DFT results

NaSbTeO₆ (P-31c, #163) was studied in r2SCAN shifted to the HSE06 gap, where its long-wavelength limit of the optical refractive index n_∞ equals 1.78, its high-frequency dielectric constant ε_∞ equals 3.16, its index of refraction n for 589 nm light equals 1.81, its optical birefringence (λ → ∞) equals 0.082, its birefringence (λ = 589 nm) equals 0.086 and its Abbe value equals 42.